{"compound": "wurtzite gallium nitride", "system": "diffusion of interstitial gold, +1 charge state", "method": "RPA+ on HSE06's orbitals", "remark": "this method missed its lab check", "migration energy barrier Em within the (0 0 1) plane [eV]": 1.10}
{"compound": "β-Al1.25In0.5Ga0.25O3–β-AlIn0.25Ga0.75O3 heterointerface on β-Ga2O3(−201)", "method": "a dielectric-dependent hybrid+SOC", "remark": "this method failed a lab check: barrier for holes", "band offset VBM(first layer) − VBM(second layer) [eV]": 0.176}
{"compound": "Pt12Ni3Cr", "space_group": "P4/mmm", "method": "r²SCAN", "V/N [Å3/atom]": 14.4}
{"compound": "FrSm2CuS4", "space_group": "Cmcm", "method": "r²SCAN+rVV10", "remark": "4f levels left out", "E_hull [meV atom⁻¹]": 0.0, "density [g/cm3]": 5.85, "ΔEf with SOC [eV per atom]": -1.881}
{"compound": "thallium bismuth selenide (TlBiSe2)", "space_group": "R3m", "method": "HISS", "remark": "without LO-TO splitting", "ω_max(Γ) [cm⁻¹]": 159}
{"compound": "C10H4O9Sr2", "space_group": "C2/c", "method": "r²SCAN+rVV10", "single-crystal elastic constant C11 [GPa]": 123, "single-crystal elastic constant C12 [GPa]": 56.6, "single-crystal elastic constant C13 [GPa]": 33.9, "single-crystal elastic constant C22 [GPa]": 162, "single-crystal elastic constant C23 [GPa]": 41.6, "single-crystal elastic constant C33 [GPa]": 59.8}
{"compound": "Tl-2234 (Tl-2234)", "method": "r²SCAN+U", "number of 6s electrons per thallium atom in filled states": 1.0, "DOS-weighted average of E − E_VBM over occupied Tl 6s states [eV]": -6.99, "number of 6p electrons per thallium atom in filled states": 0.7, "DOS-weighted average of E − E_VBM over occupied Tl 6p states [eV]": -4.55, "number of 5p electrons per barium atom in filled states": 5.9, "DOS-weighted average of E − E_VBM over occupied Ba 5p states [eV]": -11.74}
{"compound": "Zn3BeS4", "space_group": "R3m", "system": "temperature: 600, carriers: electrons, doping: 19", "method": "phonons at Γ and the response to a field (r²SCAN+rVV10)", "static dielectric constant used in AMSET": 8.2, "effective polar phonon frequency in energy units [meV]": 48}
{"compound": "Ru3FeSi4", "space_group": "Im-3m", "method": "r²SCAN+rVV10", "remark": "doubtful: it includes the strain energy of another functional's geometry", "E_form [eV per atom]": -0.51}
{"compound": "V2ZrO6", "space_group": "Pbca", "method": "r²SCAN+U+rVV10", "total magnetic moment per atom [Bohr magnetons per atom]": 0.00}
{"compound": "Ru2CuO6", "space_group": "P4_2/mnm", "system": "(001) face, top layer RuO2, then CuO2", "method": "r²SCAN", "average surface stress (fxx + fyy)/2 (positive in tension) [N/m]": 1.3}
{"compound": "AgTlKBr5", "space_group": "C2/c", "method": "r²SCAN+rVV10", "electric field gradient (EFG) Vzz at potassium nuclei [×10²¹ V/m²]": 1.23, "asymmetry parameter η of the K EFG tensor": 0.45, "magnitude of CQ(K) [MHz]": 1.80, "K NQR frequency ν_NQR (highest line) [MHz]": 0.927, "electric field gradient (EFG) Vzz at thallium nuclei [×10²¹ V/m²]": 5.53, "asymmetry parameter η of the Tl EFG tensor": 0.74}